Within r2SCAN, ScPt2Sn in Cmcm is found to have an absorption cross section per unit volume of a small sphere in water from 400 to 700 nm of 15 μm²/μm³ and an absorption cross section per unit volume of a small sphere in water from 700 to 1350 nm of 5.8 μm²/μm³.
Within r2SCAN, NdBe13 in Fm-3c is found to have an absorption cross section per unit volume of a small sphere in water from 400 to 700 nm of 15 μm²/μm³ and an absorption cross section per unit volume of a small sphere in water from 700 to 1350 nm of 8.3 μm²/μm³.
Within r2SCAN, MgPtZn in Imma is found to have an absorption cross section per unit volume of a small sphere in water from 400 to 700 nm of 25 μm²/μm³ and an absorption cross section per unit volume of a small sphere in water from 700 to 1350 nm of 4.8 μm²/μm³.
Au2GaBi in R-3m was studied in r2SCAN, where its absorption cross section per unit volume of a small sphere in water from 400 to 700 nm equals 11 μm²/μm³ and its absorption cross section per unit volume of a small sphere in water from 700 to 1350 nm equals 2.0 μm²/μm³.
HfZr2Pd5 in Pbam was studied in r2SCAN, where its absorption cross section per unit volume of a small sphere in water from 400 to 700 nm equals 16 μm²/μm³ and its absorption cross section per unit volume of a small sphere in water from 700 to 1350 nm equals 5.7 μm²/μm³.
Ba2Au3Ga4Si in P-4m2 was studied in r2SCAN, where its absorption cross section per unit volume of a small sphere in water from 400 to 700 nm equals 19 μm²/μm³ and its absorption cross section per unit volume of a small sphere in water from 700 to 1350 nm equals 4.9 μm²/μm³.
CaLaNiAu in Amm2 was studied in r2SCAN, where its absorption cross section per unit volume of a small sphere in water from 400 to 700 nm equals 21 μm²/μm³ and its absorption cross section per unit volume of a small sphere in water from 700 to 1350 nm equals 6.4 μm²/μm³.
Sc2Ni3Zn2 in R-3m was studied in r2SCAN, where its absorption cross section per unit volume of a small sphere in water from 400 to 700 nm equals 17 μm²/μm³ and its absorption cross section per unit volume of a small sphere in water from 700 to 1350 nm equals 7.2 μm²/μm³.
FeCo2Ir in P4/mmm was studied in r2SCAN, where its absorption cross section per unit volume of a small sphere in water from 400 to 700 nm equals 12 μm²/μm³ and its absorption cross section per unit volume of a small sphere in water from 700 to 1350 nm equals 5.0 μm²/μm³.
Hf2Pt3Au3 in R32 was studied in r2SCAN, where its absorption cross section per unit volume of a small sphere in water from 400 to 700 nm equals 11 μm²/μm³ and its absorption cross section per unit volume of a small sphere in water from 700 to 1350 nm equals 5.2 μm²/μm³.
CaRuAl4Si2 in P4/mmm was studied in r2SCAN, where its absorption cross section per unit volume of a small sphere in water from 400 to 700 nm equals 12 μm²/μm³ and its absorption cross section per unit volume of a small sphere in water from 700 to 1350 nm equals 4.6 μm²/μm³.
LaPd2ZnAl in I-4m2 was studied in r2SCAN, where its absorption cross section per unit volume of a small sphere in water from 400 to 700 nm equals 26 μm²/μm³ and its absorption cross section per unit volume of a small sphere in water from 700 to 1350 nm equals 3.8 μm²/μm³.
Within r2SCAN, Ca2AuAl7 in P4mm is found to have an absorption cross section per unit volume of a small sphere in water from 400 to 700 nm of 9.9 μm²/μm³ and an absorption cross section per unit volume of a small sphere in water from 700 to 1350 nm of 4.6 μm²/μm³.
Within r2SCAN, Ti5Si3O in P6_3/mcm is found to have an absorption cross section per unit volume of a small sphere in water from 400 to 700 nm of 14 μm²/μm³ and an absorption cross section per unit volume of a small sphere in water from 700 to 1350 nm of 5.1 μm²/μm³.
Within r2SCAN, rhombohedral nickel subsulphide is found to have an absorption cross section per unit volume of a small sphere in water from 400 to 700 nm of 26 μm²/μm³ and an absorption cross section per unit volume of a small sphere in water from 700 to 1350 nm of 4.5 μm²/μm³.
Zr5In2Ge2 in Cmce was studied in r2SCAN, where its absorption cross section per unit volume of a small sphere in water from 400 to 700 nm equals 14 μm²/μm³ and its absorption cross section per unit volume of a small sphere in water from 700 to 1350 nm equals 5.4 μm²/μm³.